[LDA] Nb3W (#166), neutral point defect V_Nb, 32-site supercell: electronic density of states near the Fermi level (within about 0.4 eV) = 1.065 states/eV per atom